First-principles data

## BaPdO3 (space group #148)
PET-OMat-S (machine-learned potential) results
remark: without LO-TO splitting
highest-frequency Γ mode without LO–TO splitting: 607 1/cm

## La2AgGaTe5 (space group #36)
r2SCAN+rVV10 results
effective hole mass along the crystallographic c axis: 0.74 m₀
effective mass of holes in the a direction: 0.82 m₀
mh* along b: 1.8 m₀

## CaPa2F11 (space group Ibam)
r²SCAN results
N(EF): 0.57 per eV per atom

## Tl3TeS3 (space group C2/m)
r2SCAN+rVV10 results
N(EF): 0.081 per eV per atom

## KPrPdO3 (space group #12), for T = 300 K
r²SCAN results
lattice thermal conductivity along the a axis: 5.7 W/(m K)
LTC along the b-axis: 5.7 W/(m K)
c-axis lattice thermal conductivity: 1.7 W/(m K)

## CsSbClF3 (space group #121), (112)-oriented surface, a half-occupied layer of Cl termination above 2 Cs, from the bulk band edges
HSE06 results
conduction band minimum below the vacuum level: 1.73 eV

## clinopyroxene CaFeGe2O6
HSE06 results
total magnetic moment per atom: 0.40 μB per atom

## Pt2NiAl4 (space group #166)
HISS results
calculated band-gap energy: 0.00 eV

## P21/m HfTe3(10-1) on F-43m BN(110)
r2SCAN+rVV10 results
shortest nearest-neighbour distance across the interface: 3.05 Å
interface dipole (ID): 0.04 eV

## Mn3Fe2W(PO4)6 (space group #1)
r2SCAN+U results
elastic stiffness constant C45: -5.4 GPa
elastic stiffness constant C46: 4.9 GPa
elastic stiffness constant C56: -0.8 GPa

## C20H24N2 (space group #2)
r2SCAN+rVV10 results
modulus of rigidity: 4.2 GPa
Young's modulus of elasticity: 11.2 GPa
Poisson coefficient: 0.32
density: 1.21 g/cm^3
hydrostatic bulk modulus: 9.7 GPa
universal anisotropy index A^U: 6.3

## Sn0.58In0.42O1.79 glass
r2SCAN with HSE06's shift results
remark: a learned potential made the glass
n at 633 nm: 2.088

## Ba2NdMoO6 (space group #2)
r2SCAN+U results
energy offset ΔE to the next same-spin valence band: 1.70 eV

## HgRu2O6 (space group P-31m), temperature: 300
Boltzmann equation in PET-MAD, on a structure that the potential relaxed and DFT didn't results
off-diagonal fraction κOD/κL at 300 K (phonon Boltzmann transport, MLFF): 7.26 %
proportion of heat-carrying phonon scattering due to 4-phonon interactions at 300 K (Peierls-Boltzmann equation, machine-learning force field): 9.2 %
MLIP-BTE mean free path Λ50 at 50% thermal conductivity accumulation at 300 K: 8.5 nm
phonon thermal conductivity along a at 300 K from the BTE with MLIP force constants: 4.62 W/(m K)
b-axis lattice thermal conductivity at 300 K (machine-learned interatomic potential, phonon BTE): 4.62 W/(m K)
κL along c at 300 K (MLIP-BTE): 2.11 W/(m K)

## Ba2LaRuO6 (space group #12)
r2SCAN and HSE06 results
frequency of the highest polar LO mode: 697 1/cm

## Co3Pt (space group #12)
r²SCAN results
cell volume per atom: 12.1 Å³ per atom